Calculated properties

At the DFT (r2SCAN) level, Sc5Mg4Hf (P4/mmm) shows an intraband plasma frequency of 3.10 eV, a Fermi-surface rms average of vF of 3.29 ×10⁵ m/s, a ρλ of 18.4 ×10⁻¹⁶ Ω m², a lowest free-carrier plasma energy of 1.55 eV, an ωp,max of 3.64 eV and a ρλ along the most favorable axis of 13.6 ×10⁻¹⁶ Ω m².

At the DFT (r2SCAN) level, Ta2WMo8 (C2/m) shows an intraband plasma frequency of 6.52 eV, a Fermi-surface rms average of vF of 7.65 ×10⁵ m/s, a ρλ of 9.53 ×10⁻¹⁶ Ω m², a lowest free-carrier plasma energy of 6.17 eV, an ωp,max of 6.77 eV and a ρλ along the most favorable axis of 9.10 ×10⁻¹⁶ Ω m².

At the DFT (r2SCAN) level, Ba2Pd4In3Sn (P-4m2) shows an intraband plasma frequency of 4.05 eV, a Fermi-surface rms average of vF of 5.46 ×10⁵ m/s, a ρλ of 17.2 ×10⁻¹⁶ Ω m², a lowest free-carrier plasma energy of 2.77 eV, an ωp,max of 4.56 eV and a ρλ along the most favorable axis of 13.5 ×10⁻¹⁶ Ω m².

According to DFT (r2SCAN), Ba3PtAg (Cmmm) has an intraband plasma frequency of 1.58 eV, a Fermi-surface rms average of vF of 2.85 ×10⁵ m/s, a ρλ of 61.5 ×10⁻¹⁶ Ω m², a lowest free-carrier plasma energy of 1.52 eV, an ωp,max of 1.62 eV and a ρλ along the most favorable axis of 58.6 ×10⁻¹⁶ Ω m².

At the DFT (r2SCAN) level, Ti3PdO (Pm-3m) shows an intraband plasma frequency of 3.56 eV, a Fermi-surface rms average of vF of 2.99 ×10⁵ m/s, a ρλ of 13.6 ×10⁻¹⁶ Ω m² and a degree of spin polarization of the current of -18 %.

According to DFT (r2SCAN), ScPt5Ga (P4/mmm) has an intraband plasma frequency of 4.66 eV, a Fermi-surface rms average of vF of 4.75 ×10⁵ m/s, a ρλ of 12.7 ×10⁻¹⁶ Ω m², a lowest free-carrier plasma energy of 3.55 eV, an ωp,max of 5.13 eV and a ρλ along the most favorable axis of 11.2 ×10⁻¹⁶ Ω m².

According to DFT (r2SCAN), LuNi4B (P6/mmm) has an intraband plasma frequency of 3.76 eV, a Fermi-surface rms average of vF of 4.14 ×10⁵ m/s, a ρλ of 15.1 ×10⁻¹⁶ Ω m², a lowest free-carrier plasma energy of 2.96 eV, an ωp,max of 5.00 eV and a ρλ along the most favorable axis of 8.97 ×10⁻¹⁶ Ω m².

According to DFT (r2SCAN), La3PdAu2Hg2In (Amm2) has an intraband plasma frequency of 3.56 eV, a Fermi-surface rms average of vF of 4.24 ×10⁵ m/s, a ρλ of 17.7 ×10⁻¹⁶ Ω m², a lowest free-carrier plasma energy of 3.03 eV, an ωp,max of 4.12 eV and a ρλ along the most favorable axis of 13.1 ×10⁻¹⁶ Ω m².

At the DFT (r2SCAN) level, CoIr5Ga4 (P4/mmm) shows an intraband plasma frequency of 3.97 eV, a Fermi-surface rms average of vF of 5.40 ×10⁵ m/s, a ρλ of 20.8 ×10⁻¹⁶ Ω m², a lowest free-carrier plasma energy of 3.35 eV, an ωp,max of 4.25 eV and a ρλ along the most favorable axis of 17.6 ×10⁻¹⁶ Ω m².

According to r2SCAN+rVV10, InBi4 (C2/m) has an intraband plasma frequency of 5.01 eV, a Fermi-surface rms average of vF of 8.39 ×10⁵ m/s, a ρλ of 18.2 ×10⁻¹⁶ Ω m², a lowest free-carrier plasma energy of 3.79 eV, an ωp,max of 6.36 eV and a ρλ along the most favorable axis of 13.3 ×10⁻¹⁶ Ω m².

According to DFT (r2SCAN), Y3Ni8Rh (R-3m) has an intraband plasma frequency of 2.87 eV, a Fermi-surface rms average of vF of 2.50 ×10⁵ m/s, a ρλ of 16.1 ×10⁻¹⁶ Ω m², a lowest free-carrier plasma energy of 2.54 eV, an ωp,max of 3.02 eV and a ρλ along the most favorable axis of 14.9 ×10⁻¹⁶ Ω m².

At the DFT (r2SCAN) level, K3Tl3RuO8 (C2/m) shows an intraband plasma frequency of 1.53 eV, a Fermi-surface rms average of vF of 3.76 ×10⁵ m/s, a ρλ of 80.4 ×10⁻¹⁶ Ω m², a lowest free-carrier plasma energy of 0.01 eV, an ωp,max of 2.26 eV and a ρλ along the most favorable axis of 37.1 ×10⁻¹⁶ Ω m².

At the DFT (r2SCAN) level, La3Mg3Pd2In (P-62m) shows an intraband plasma frequency of 3.20 eV, a Fermi-surface rms average of vF of 4.14 ×10⁵ m/s, a ρλ of 21.1 ×10⁻¹⁶ Ω m², a lowest free-carrier plasma energy of 2.34 eV, an ωp,max of 4.44 eV and a ρλ along the most favorable axis of 11.3 ×10⁻¹⁶ Ω m².

At the r2SCAN+rVV10 level, ZnTe5 (Cmmm) shows an intraband plasma frequency of 4.95 eV, a Fermi-surface rms average of vF of 8.70 ×10⁵ m/s, a ρλ of 19.2 ×10⁻¹⁶ Ω m², a lowest free-carrier plasma energy of 3.01 eV, an ωp,max of 7.21 eV and a ρλ along the most favorable axis of 10.6 ×10⁻¹⁶ Ω m².

According to DFT (r2SCAN), Sc3CSeF (P21/m) has an intraband plasma frequency of 2.52 eV, a Fermi-surface rms average of vF of 2.85 ×10⁵ m/s, a ρλ of 23.5 ×10⁻¹⁶ Ω m², a lowest free-carrier plasma energy of 1.38 eV, an ωp,max of 3.51 eV and a ρλ along the most favorable axis of 12.6 ×10⁻¹⁶ Ω m².

At the DFT (r2SCAN) level, Ni5SbAs (P4/mmm) shows an intraband plasma frequency of 4.40 eV, a Fermi-surface rms average of vF of 3.51 ×10⁵ m/s, a ρλ of 9.99 ×10⁻¹⁶ Ω m², a lowest free-carrier plasma energy of 4.23 eV, an ωp,max of 4.48 eV and a ρλ along the most favorable axis of 9.26 ×10⁻¹⁶ Ω m².

According to DFT (r2SCAN), Y5ZrAs6 (C2/m) has an intraband plasma frequency of 3.19 eV, a Fermi-surface rms average of vF of 7.17 ×10⁵ m/s, a ρλ of 35.3 ×10⁻¹⁶ Ω m², a lowest free-carrier plasma energy of 3.08 eV, an ωp,max of 3.35 eV and a ρλ along the most favorable axis of 31.9 ×10⁻¹⁶ Ω m².

At the DFT (r2SCAN) level, TiNi9Sb2 (P4/mmm) shows an intraband plasma frequency of 2.65 eV, a Fermi-surface rms average of vF of 2.11 ×10⁵ m/s, a ρλ of 16.2 ×10⁻¹⁶ Ω m², a lowest free-carrier plasma energy of 1.68 eV, an ωp,max of 3.02 eV and a ρλ along the most favorable axis of 12.8 ×10⁻¹⁶ Ω m².

At the DFT (r2SCAN) level, La3MgPt2AuIn2 (Amm2) shows an intraband plasma frequency of 3.07 eV, a Fermi-surface rms average of vF of 3.42 ×10⁵ m/s, a ρλ of 19.8 ×10⁻¹⁶ Ω m², a lowest free-carrier plasma energy of 2.37 eV, an ωp,max of 4.04 eV and a ρλ along the most favorable axis of 11.9 ×10⁻¹⁶ Ω m².

According to DFT (r2SCAN), BaRhGe3 (I4mm) has an intraband plasma frequency of 3.96 eV, a Fermi-surface rms average of vF of 6.07 ×10⁵ m/s, a ρλ of 20.3 ×10⁻¹⁶ Ω m², a lowest free-carrier plasma energy of 3.81 eV, an ωp,max of 4.25 eV and a ρλ along the most favorable axis of 16.6 ×10⁻¹⁶ Ω m².

At the DFT (r2SCAN) level, MoAs2 (C2/m) shows an intraband plasma frequency of 2.78 eV, a Fermi-surface rms average of vF of 4.01 ×10⁵ m/s, a ρλ of 27.1 ×10⁻¹⁶ Ω m², a lowest free-carrier plasma energy of 1.91 eV, an ωp,max of 3.78 eV and a ρλ along the most favorable axis of 16.0 ×10⁻¹⁶ Ω m².

According to DFT (r2SCAN), Zr6CuSe2 (P-62m) has an intraband plasma frequency of 2.27 eV, a Fermi-surface rms average of vF of 3.01 ×10⁵ m/s, a ρλ of 31.4 ×10⁻¹⁶ Ω m², a lowest free-carrier plasma energy of 1.52 eV, an ωp,max of 3.28 eV and a ρλ along the most favorable axis of 16.1 ×10⁻¹⁶ Ω m².

At the DFT (r2SCAN) level, Ta2Nb10InSn3 (Pmmm) shows an intraband plasma frequency of 3.01 eV, a Fermi-surface rms average of vF of 2.25 ×10⁵ m/s, a ρλ of 13.2 ×10⁻¹⁶ Ω m², a lowest free-carrier plasma energy of 2.86 eV, an ωp,max of 3.19 eV and a ρλ along the most favorable axis of 12.6 ×10⁻¹⁶ Ω m².

At the DFT (r2SCAN) level, CaIrPd (Imma) shows an intraband plasma frequency of 4.41 eV, a Fermi-surface rms average of vF of 5.38 ×10⁵ m/s, a ρλ of 14.6 ×10⁻¹⁶ Ω m², a lowest free-carrier plasma energy of 3.27 eV, an ωp,max of 5.92 eV and a ρλ along the most favorable axis of 8.39 ×10⁻¹⁶ Ω m².

At the DFT (r2SCAN) level, YWMnSi2 (I-4m2) shows an intraband plasma frequency of 2.70 eV, a Fermi-surface rms average of vF of 2.94 ×10⁵ m/s, a ρλ of 21.8 ×10⁻¹⁶ Ω m², a lowest free-carrier plasma energy of 2.15 eV, an ωp,max of 2.94 eV and a ρλ along the most favorable axis of 19.7 ×10⁻¹⁶ Ω m².

According to DFT (r2SCAN), Zr6PtBi (Pm-3) has an intraband plasma frequency of 2.44 eV, a Fermi-surface rms average of vF of 3.11 ×10⁵ m/s and a ρλ of 28.2 ×10⁻¹⁶ Ω m².

At the DFT (r2SCAN) level, YAuGa5 (P4/mmm) shows an intraband plasma frequency of 5.92 eV, a Fermi-surface rms average of vF of 8.92 ×10⁵ m/s, a ρλ of 13.3 ×10⁻¹⁶ Ω m², a lowest free-carrier plasma energy of 4.57 eV, an ωp,max of 6.49 eV and a ρλ along the most favorable axis of 11.3 ×10⁻¹⁶ Ω m².

At the r2SCAN+rVV10 level, BiCuSe3 (C2/m) shows an intraband plasma frequency of 2.15 eV, a Fermi-surface rms average of vF of 3.88 ×10⁵ m/s, a ρλ of 45.3 ×10⁻¹⁶ Ω m², a lowest free-carrier plasma energy of 0.96 eV, an ωp,max of 3.37 eV and a ρλ along the most favorable axis of 20.3 ×10⁻¹⁶ Ω m².

According to DFT (r2SCAN), LaZn3Ga3 (P21/m) has an intraband plasma frequency of 3.85 eV, a Fermi-surface rms average of vF of 6.26 ×10⁵ m/s, a ρλ of 22.2 ×10⁻¹⁶ Ω m², a lowest free-carrier plasma energy of 3.11 eV, an ωp,max of 4.31 eV and a ρλ along the most favorable axis of 18.6 ×10⁻¹⁶ Ω m².

According to DFT (r2SCAN), Ba2YO4 (I4/mmm) has an intraband plasma frequency of 1.51 eV, a Fermi-surface rms average of vF of 1.62 ×10⁵ m/s, a ρλ of 40.7 ×10⁻¹⁶ Ω m², a lowest free-carrier plasma energy of 1.10 eV, an ωp,max of 1.68 eV and a ρλ along the most favorable axis of 38.1 ×10⁻¹⁶ Ω m².

According to DFT (r2SCAN), Sc3Fe2Ge3 (Cmcm) has an intraband plasma frequency of 1.89 eV, a Fermi-surface rms average of vF of 2.35 ×10⁵ m/s, a ρλ of 35.2 ×10⁻¹⁶ Ω m², a lowest free-carrier plasma energy of 0.86 eV, an ωp,max of 2.28 eV and a ρλ along the most favorable axis of 25.3 ×10⁻¹⁶ Ω m².

At the DFT (r2SCAN) level, W4Fe3 (P6/mmm) shows an intraband plasma frequency of 3.21 eV, a Fermi-surface rms average of vF of 2.33 ×10⁵ m/s, a ρλ of 13.6 ×10⁻¹⁶ Ω m², a lowest free-carrier plasma energy of 3.19 eV, an ωp,max of 3.22 eV and a ρλ along the most favorable axis of 12.3 ×10⁻¹⁶ Ω m².